Computed values

Crystal, Space group, expt., Method, Result
WMo2Se6, P-6m2, -, r²SCAN+rVV10 shifted to the HSE06 gap, zero-frequency electronic refractive index 3.49; electronic contribution to the dielectric constant 12.1; index of refraction n for 589 nm light 4.21; optical birefringence (λ → ∞) 0.751; double refraction for 589 nm light 1.383; threshold energy for direct absorption of 1 per micrometer 1.87 eV
Cs₃TlTe₄, #71, -, r²SCAN+rVV10 shifted to the HSE06 gap, zero-frequency electronic refractive index 2.57; electronic contribution to the dielectric constant 6.58; index of refraction n for 589 nm light 2.42; optical birefringence (λ → ∞) 1.103; double refraction for 589 nm light 1.324; threshold energy for direct absorption of 1 per micrometer 0.83 eV
NaTl2GaI4, P2/m, -, r²SCAN+rVV10 shifted to the HSE06 gap, zero-frequency electronic refractive index 2.38; electronic contribution to the dielectric constant 5.66; index of refraction n for 589 nm light 2.60; optical birefringence (λ → ∞) 0.044; double refraction for 589 nm light 0.047; threshold energy for direct absorption of 1 per micrometer 2.46 eV
Ra₂HgSn, #225, -, r²SCAN shifted to the HSE06 gap, zero-frequency electronic refractive index 5.58; electronic contribution to the dielectric constant 31.1; index of refraction n for 589 nm light 2.48; threshold energy for direct absorption of 1 per micrometer 0.80 eV; calculated energy difference ΔE (absorption onset minus band gap) 0.47 eV; threshold energy for direct absorption of 10 per micrometer 0.82 eV
CsZn₄(BO₃)(PO₄)₂, #11, -, r²SCAN shifted to the HSE06 gap, zero-frequency electronic refractive index 1.59; electronic contribution to the dielectric constant 2.53; index of refraction n for 589 nm light 1.60; optical birefringence (λ → ∞) 0.028; double refraction for 589 nm light 0.029; Abbe number (ν_d) 66
CsKLi₂Te₂, #99, -, r²SCAN+rVV10 shifted to the HSE06 gap, zero-frequency electronic refractive index 2.12; electronic contribution to the dielectric constant 4.48; index of refraction n for 589 nm light 2.25; optical birefringence (λ → ∞) 0.006; double refraction for 589 nm light 0.009; Abbe number (ν_d) 11
Tm₃O₄Cl, #63, -, r²SCAN shifted to the HSE06 gap, zero-frequency electronic refractive index 1.86; electronic contribution to the dielectric constant 3.46; index of refraction n for 589 nm light 1.89; optical birefringence (λ → ∞) 0.015; double refraction for 589 nm light 0.016; Abbe number (ν_d) 49
Rb₂Pb₂Se₂S, #12, -, r²SCAN+rVV10 shifted to the HSE06 gap, zero-frequency electronic refractive index 2.49; electronic contribution to the dielectric constant 6.22; index of refraction n for 589 nm light 3.00; optical birefringence (λ → ∞) 0.458; double refraction for 589 nm light 1.103; threshold energy for direct absorption of 1 per micrometer 1.99 eV
AgCuF₃, #139, -, r²SCAN shifted to the HSE06 gap, zero-frequency electronic refractive index 1.78; electronic contribution to the dielectric constant 3.17; index of refraction n for 589 nm light 1.84; optical birefringence (λ → ∞) 0.001; double refraction for 589 nm light 0.004; threshold energy for direct absorption of 1 per micrometer 3.40 eV
indium(III) bromide, #12, -, r²SCAN+rVV10 shifted to the HSE06 gap, zero-frequency electronic refractive index 2.00; electronic contribution to the dielectric constant 4.00; index of refraction n for 589 nm light 2.06; optical birefringence (λ → ∞) 0.025; double refraction for 589 nm light 0.028; Abbe number (ν_d) 21
C₁₀H₁₆Cl₃N₅Os, #15, -, r²SCAN+rVV10 shifted to the HSE06 gap, zero-frequency electronic refractive index 1.79; electronic contribution to the dielectric constant 3.22; index of refraction n for 589 nm light 1.84; optical birefringence (λ → ∞) 0.091; double refraction for 589 nm light 0.103; Abbe number (ν_d) 24
EuMgSi₂O₆, #15, -, r²SCAN shifted to the HSE06 gap, zero-frequency electronic refractive index 1.70; electronic contribution to the dielectric constant 2.88; index of refraction n for 589 nm light 1.72; optical birefringence (λ → ∞) 0.024; double refraction for 589 nm light 0.025; Abbe number (ν_d) 45
Mg₄GeSi, #123, -, r²SCAN shifted to the HSE06 gap, zero-frequency electronic refractive index 3.61; electronic contribution to the dielectric constant 13.1; index of refraction n for 589 nm light 4.69; optical birefringence (λ → ∞) 0.001; double refraction for 589 nm light 0.008; threshold energy for direct absorption of 1 per micrometer 2.25 eV
La₃WO₆(BO₃), #173, -, r²SCAN shifted to the HSE06 gap, zero-frequency electronic refractive index 2.02; electronic contribution to the dielectric constant 4.09; index of refraction n for 589 nm light 2.06; optical birefringence (λ → ∞) 0.039; double refraction for 589 nm light 0.045; Abbe number (ν_d) 34
LiBiCuO3, P-1, -, r²SCAN shifted to the HSE06 gap, zero-frequency electronic refractive index 2.20; electronic contribution to the dielectric constant 4.84; index of refraction n for 589 nm light 2.32; optical birefringence (λ → ∞) 0.476; double refraction for 589 nm light 0.637; Abbe number (ν_d) 12
LiTl₃S₂, #12, -, r²SCAN+rVV10 shifted to the HSE06 gap, zero-frequency electronic refractive index 2.93; electronic contribution to the dielectric constant 8.56; index of refraction n for 589 nm light 3.72; optical birefringence (λ → ∞) 0.244; double refraction for 589 nm light 0.584; threshold energy for direct absorption of 1 per micrometer 2.04 eV
Tl₂PdCl₆, #225, -, r²SCAN+rVV10 shifted to the HSE06 gap, zero-frequency electronic refractive index 2.31; electronic contribution to the dielectric constant 5.36; index of refraction n for 589 nm light 2.57; threshold energy for direct absorption of 1 per micrometer 2.51 eV; calculated energy difference ΔE (absorption onset minus band gap) 0.80 eV; threshold energy for direct absorption of 10 per micrometer 2.73 eV
CaCoP₂O₇, #2, -, r²SCAN+U shifted to the HSE06 gap, zero-frequency electronic refractive index 1.69; electronic contribution to the dielectric constant 2.85; index of refraction n for 589 nm light 1.70; optical birefringence (λ → ∞) 0.021; double refraction for 589 nm light 0.023; Abbe number (ν_d) 68
Cs₂GeI₂Br₄, #139, -, r²SCAN+rVV10 shifted to the HSE06 gap, zero-frequency electronic refractive index 2.10; electronic contribution to the dielectric constant 4.42; index of refraction n for 589 nm light 2.16; optical birefringence (λ → ∞) 0.118; double refraction for 589 nm light 0.119; threshold energy for direct absorption of 1 per micrometer 1.45 eV
Ba₃CaP₂Br₂, #8, -, r²SCAN+rVV10 shifted to the HSE06 gap, zero-frequency electronic refractive index 2.31; electronic contribution to the dielectric constant 5.33; index of refraction n for 589 nm light 2.72; optical birefringence (λ → ∞) 0.028; double refraction for 589 nm light 0.156; threshold energy for direct absorption of 1 per micrometer 2.03 eV
Tb2O2(CO3), Cmcm, -, r²SCAN shifted to the HSE06 gap, zero-frequency electronic refractive index 1.84; electronic contribution to the dielectric constant 3.39; index of refraction n for 589 nm light 1.86; optical birefringence (λ → ∞) 0.094; double refraction for 589 nm light 0.099; Abbe number (ν_d) 54
BiICl4, C2/c, -, r²SCAN shifted to the HSE06 gap with spin–orbit coupling, zero-frequency electronic refractive index 2.16; electronic contribution to the dielectric constant 4.65; index of refraction n for 589 nm light 2.32; optical birefringence (λ → ∞) 0.400; double refraction for 589 nm light 0.460; threshold energy for direct absorption of 1 per micrometer 2.59 eV
BaAg2SiO4, I-42m, -, r²SCAN shifted to the HSE06 gap, zero-frequency electronic refractive index 1.95; electronic contribution to the dielectric constant 3.79; index of refraction n for 589 nm light 1.99; optical birefringence (λ → ∞) 0.015; double refraction for 589 nm light 0.021; threshold energy for direct absorption of 1 per micrometer 3.50 eV
Bi₂₄O₃₃(AsO₄)₂, #16, -, r²SCAN shifted to the HSE06 gap with spin–orbit coupling, zero-frequency electronic refractive index 2.36; electronic contribution to the dielectric constant 5.55; index of refraction n for 589 nm light 2.49; optical birefringence (λ → ∞) 0.053; double refraction for 589 nm light 0.084; threshold energy for direct absorption of 1 per micrometer 2.79 eV
C₆H₂Cl₄, #14, -, r²SCAN+rVV10 shifted to the HSE06 gap, zero-frequency electronic refractive index 1.86; electronic contribution to the dielectric constant 3.45; index of refraction n for 589 nm light 1.91; optical birefringence (λ → ∞) 0.417; double refraction for 589 nm light 0.468; Abbe number (ν_d) 22
SrYCuTe₂Se, #63, -, r²SCAN+rVV10 shifted to the HSE06 gap, zero-frequency electronic refractive index 2.81; electronic contribution to the dielectric constant 7.91; index of refraction n for 589 nm light 3.20; optical birefringence (λ → ∞) 0.048; double refraction for 589 nm light 0.139; threshold energy for direct absorption of 1 per micrometer 1.81 eV
C12H18Br2N2O2, P-1, -, r²SCAN+rVV10 shifted to the HSE06 gap, zero-frequency electronic refractive index 1.79; electronic contribution to the dielectric constant 3.20; index of refraction n for 589 nm light 1.87; optical birefringence (λ → ∞) 0.371; double refraction for 589 nm light 0.447; threshold energy for direct absorption of 1 per micrometer 2.69 eV
La₂Si₄CN₆, #62, -, r²SCAN shifted to the HSE06 gap, zero-frequency electronic refractive index 2.32; electronic contribution to the dielectric constant 5.37; index of refraction n for 589 nm light 2.39; optical birefringence (λ → ∞) 0.049; double refraction for 589 nm light 0.056; Abbe number (ν_d) 24
CaBeF4, I41/a, "CaBeF4 (I41/amd): refractive index 1.393 (at 589 nm, greatest principal value)", r²SCAN shifted to the HSE06 gap, zero-frequency electronic refractive index 1.44; electronic contribution to the dielectric constant 2.07; index of refraction n for 589 nm light 1.45; optical birefringence (λ → ∞) 0.004; double refraction for 589 nm light 0.004; Abbe number (ν_d) 130
elpasolite Rb₂NaBiF₆, -, -, r²SCAN shifted to the HSE06 gap, zero-frequency electronic refractive index 1.54; electronic contribution to the dielectric constant 2.37; index of refraction n for 589 nm light 1.55; Abbe number (ν_d) 47; threshold energy for direct absorption of 1 per micrometer 6.49 eV; calculated energy difference ΔE (absorption onset minus band gap) 0.09 eV
SrVF₅, #14, -, r²SCAN+U shifted to the HSE06 gap, zero-frequency electronic refractive index 1.53; electronic contribution to the dielectric constant 2.33; index of refraction n for 589 nm light 1.54; optical birefringence (λ → ∞) 0.026; double refraction for 589 nm light 0.028; Abbe number (ν_d) 55
NaLuPdO₃, #12, -, r²SCAN shifted to the HSE06 gap, zero-frequency electronic refractive index 2.26; electronic contribution to the dielectric constant 5.10; index of refraction n for 589 nm light 2.40; optical birefringence (λ → ∞) 0.405; double refraction for 589 nm light 0.570; threshold energy for direct absorption of 1 per micrometer 2.83 eV